compound	symmetry	functional	shortest Ge–O bond length [Å]	shortest Mg–O bond length [Å]	shortest Sr–O bond length [Å]
MgSr2Ge2O7	P-421m, no. 113	DFT-r2SCAN	1.73	1.94	2.57